Computed values

formula & symmetry & system & method & remark & result \\
\hline
monoclinic HfTiV3Mo2 & C2/m & - & PBEsol+DMFT & - & largest paramagnetic-state d-shell local moment at long times 0.621 Bohr magnetons; largest instantaneous d-shell moment m_inst 2.013 Bohr magnetons; ratio of the quasiparticle effective mass to the band mass 1.345 \\
PtPd5As & P4/mmm & Si substituting for As, 1 in 4 & PBEsol+DMFT & - & largest paramagnetic-state d-shell local moment at long times 0.045 Bohr magnetons; largest instantaneous d-shell moment m_inst 0.741 Bohr magnetons \\
tetragonal titanium orthosilicate (TiSiO4) & I41/a & - & PBEsol+DMFT & - & largest paramagnetic-state d-shell local moment at long times 0.000 Bohr magnetons; largest instantaneous d-shell moment m_inst 1.158 Bohr magnetons \\
K2NiF4-type Sr2VO4 & - & K substitutional on Sr, 1 of 10 replaced & PBEsol+DMFT & - & largest paramagnetic-state d-shell local moment at long times 0.653 Bohr magnetons; largest instantaneous d-shell moment m_inst 1.572 Bohr magnetons \\
Ba3MgFe2O9 & P-3m1 & - & PBEsol+DMFT & - & largest paramagnetic-state d-shell local moment at long times 2.890 Bohr magnetons; largest instantaneous d-shell moment m_inst 3.156 Bohr magnetons \\
monoclinic RuPSe & P21/c & - & PBEsol+DMFT & - & largest paramagnetic-state d-shell local moment at long times 0.000 Bohr magnetons; largest instantaneous d-shell moment m_inst 1.427 Bohr magnetons \\
TaMn2Si & Fm-3m & (110) surface, 4.1 Å film & PBEsol+DMFT & - & largest paramagnetic-state d-shell local moment at long times 1.232 Bohr magnetons; largest instantaneous d-shell moment m_inst 2.268 Bohr magnetons; ratio of the quasiparticle effective mass to the band mass 2.648 \\
L12-ordered Fe3Pt & - & - & PBEsol+DMFT & - & largest paramagnetic-state d-shell local moment at long times 2.270 Bohr magnetons; largest instantaneous d-shell moment m_inst 2.641 Bohr magnetons \\
tetragonal FeCo2PdN & P4/mmm & - & PBEsol+DMFT & - & largest paramagnetic-state d-shell local moment at long times 2.515 Bohr magnetons; largest instantaneous d-shell moment m_inst 2.761 Bohr magnetons \\
C15 ZrFe2 & Fd-3m & on the lattice of NpFe2 & PBEsol+DMFT & - & largest paramagnetic-state d-shell local moment at long times 0.635 Bohr magnetons; largest instantaneous d-shell moment m_inst 1.896 Bohr magnetons; ratio of the quasiparticle effective mass to the band mass 1.741 \\
L12 CrNi3 & - & - & PBEsol+DMFT & - & largest paramagnetic-state d-shell local moment at long times 2.762 Bohr magnetons; largest instantaneous d-shell moment m_inst 3.238 Bohr magnetons \\
tetragonal Ir5CoAl4 & P4/mmm & +1% (001) biaxial strain, out-of-plane dimension fixed & PBEsol+DMFT & - & largest paramagnetic-state d-shell local moment at long times 1.852 Bohr magnetons; largest instantaneous d-shell moment m_inst 2.021 Bohr magnetons \\
hexagonal Ta2Fe3Ga & P63/mmc & Al substitutional on Ga, 1 of 6 replaced & PBEsol+DMFT & - & largest paramagnetic-state d-shell local moment at long times 1.061 Bohr magnetons; largest instantaneous d-shell moment m_inst 2.024 Bohr magnetons \\
cubic VCrMnSi & F-43m & neutral vanadium-site vacancy, 32-atom supercell & PBEsol+DMFT & - & largest paramagnetic-state d-shell local moment at long times 1.268 Bohr magnetons; largest instantaneous d-shell moment m_inst 2.281 Bohr magnetons \\
monoclinic Cu2VTeS3 & Cm & (001) in-plane biaxial strain of +1.5% & PBEsol+DMFT & - & largest paramagnetic-state d-shell local moment at long times 0.055 Bohr magnetons; largest instantaneous d-shell moment m_inst 1.758 Bohr magnetons; ratio of the quasiparticle effective mass to the band mass 1.019 \\
trigonal Cr4VTe8 & P-3m1 & Sn substitutional on Cr (8-fold site), 1 of 8 replaced & PBEsol+DMFT & - & largest paramagnetic-state d-shell local moment at long times 3.202 Bohr magnetons; largest instantaneous d-shell moment m_inst 3.446 Bohr magnetons \\
hexagonal La2Cu9Mn3P7 & P-6 & Sb substitutional on P (next to 3 Cu and 6 Mn), 1 of 14 replaced & PBEsol+DMFT & not the ground state & largest paramagnetic-state d-shell local moment at long times 3.680 Bohr magnetons; largest instantaneous d-shell moment m_inst 3.795 Bohr magnetons \\
hexagonal MnNiSi & P63/mmc & at 3 gigapascals & PBEsol+DMFT & - & largest paramagnetic-state d-shell local moment at long times 2.169 Bohr magnetons; largest instantaneous d-shell moment m_inst 2.735 Bohr magnetons \\
MnFe2Al3 & Cmmm & - & PBEsol+DMFT & - & largest paramagnetic-state d-shell local moment at long times 2.653 Bohr magnetons; largest instantaneous d-shell moment m_inst 3.008 Bohr magnetons \\
TiAgSi2 & P4/nmm & - & PBEsol+DMFT & - & largest paramagnetic-state d-shell local moment at long times 0.102 Bohr magnetons; largest instantaneous d-shell moment m_inst 1.640 Bohr magnetons; ratio of the quasiparticle effective mass to the band mass 1.102 \\
K2CrH5 & P4/mmm & - & PBEsol+DMFT & not the ground state & largest paramagnetic-state d-shell local moment at long times 3.338 Bohr magnetons; largest instantaneous d-shell moment m_inst 3.508 Bohr magnetons \\
hexagonal Zr6MnSn2 & P-62m & - & PBEsol+DMFT & - & largest paramagnetic-state d-shell local moment at long times 0.455 Bohr magnetons; largest instantaneous d-shell moment m_inst 2.055 Bohr magnetons; ratio of the quasiparticle effective mass to the band mass 1.093 \\
orthorhombic Mg2Co3In & Cmmm & - & PBEsol+DMFT & - & largest paramagnetic-state d-shell local moment at long times 0.413 Bohr magnetons; largest instantaneous d-shell moment m_inst 1.386 Bohr magnetons; ratio of the quasiparticle effective mass to the band mass 1.871 \\
Mn3Fe3Pt2Ni2 & P4mm & - & PBEsol+DMFT & - & largest paramagnetic-state d-shell local moment at long times 3.654 Bohr magnetons; largest instantaneous d-shell moment m_inst 3.795 Bohr magnetons \\
hexagonal CrC2 & P6/mmm & - & PBEsol+DMFT & not the ground state & largest paramagnetic-state d-shell local moment at long times 2.488 Bohr magnetons; largest instantaneous d-shell moment m_inst 3.025 Bohr magnetons \\
cubic Au2MoO4 & Fd-3m & - & PBEsol+DMFT & - & largest paramagnetic-state d-shell local moment at long times 0.040 Bohr magnetons; largest instantaneous d-shell moment m_inst 1.574 Bohr magnetons \\
tetragonal TaRu & P4/mmm & uniaxial [001] strain of -1.5% & PBEsol+DMFT & - & largest paramagnetic-state d-shell local moment at long times 0.121 Bohr magnetons; largest instantaneous d-shell moment m_inst 1.501 Bohr magnetons; ratio of the quasiparticle effective mass to the band mass 1.084 \\
cubic ScCo4Zn & F-43m & uniaxial [111] strain of +4.5% & PBEsol+DMFT & - & largest paramagnetic-state d-shell local moment at long times 0.606 Bohr magnetons; largest instantaneous d-shell moment m_inst 1.523 Bohr magnetons; ratio of the quasiparticle effective mass to the band mass 2.023 \\
monoclinic BaCaNi & P21/m & +2% uniaxial deformation along [100], cell otherwise fixed & PBEsol+DMFT & - & largest paramagnetic-state d-shell local moment at long times 0.085 Bohr magnetons; largest instantaneous d-shell moment m_inst 0.886 Bohr magnetons; ratio of the quasiparticle effective mass to the band mass 1.149 \\
monoclinic CoAuInSb & P2/m & - & PBEsol+DMFT & - & largest paramagnetic-state d-shell local moment at long times 0.264 Bohr magnetons; largest instantaneous d-shell moment m_inst 1.430 Bohr magnetons; ratio of the quasiparticle effective mass to the band mass 1.403 \\
ScRu2Ga & Fm-3m & on the lattice of ScCu2Ga & PBEsol+DMFT & - & largest paramagnetic-state d-shell local moment at long times 0.164 Bohr magnetons; largest instantaneous d-shell moment m_inst 1.462 Bohr magnetons; ratio of the quasiparticle effective mass to the band mass 1.183 \\
rhombohedral Fe2TlSnO6 & R3 & - & PBEsol+DMFT & - & largest paramagnetic-state d-shell local moment at long times 4.753 Bohr magnetons; largest instantaneous d-shell moment m_inst 4.777 Bohr magnetons \\